Calculated properties

chalcopyrite CuGaSe2 (space group I-42d) / WC / cell volume V: 354.9 Å³ / number of formula units Z: 4 / volume per atom: 22.18 Å³
LaYTiO5 (space group P2_1/c) / r2SCAN / unit cell volume: 919.7 Å³ / number of formula units Z: 8
SrNiC (space group P4/nmm) / r²SCAN+rVV10 / cell volume: 105.7 Å³ / number of formula units Z: 2
Cd2Zn2PS2Br (space group P222_1) / r²SCANh / cell volume V (16 atoms): 385.0 Å³
La2TiCoS6 (space group Fm-3m) / SevenNet-l3i5 (machine-learned potential) / unit cell volume (Z = 4): 790.9 Å³
ScPdAu4 (space group C2/m) / r2SCAN / volume of the unit cell: 207.0 Å³ / number of atoms in the cell: 12
Sc3GaAl2N6 (space group P-3m1) / vdW-DF2 / unit cell volume: 128.0 Å³ / number of formula units Z: 1 / volume per atom: 10.66 Å³
Zr2IrCo (space group Cmcm) / PBEsol / unit cell volume: 271.9 Å³ / number of atoms in the cell: 16 / volume per atom: 17.00 Å³